[r2SCAN] ordered BaZr0.5Ti0.5O3 (Fm-3m, No. 225): Ba rms vibrational amplitude per axis at 0 K = 3.5 pm, Ba rms vibrational amplitude per axis at 300 K = 7.4 pm
[r2SCAN] SnMgAg2S4 (I-4, No. 82): Sn rms vibrational amplitude per axis at 0 K = 4.0 pm, Sn rms vibrational amplitude per axis at 300 K = 11.1 pm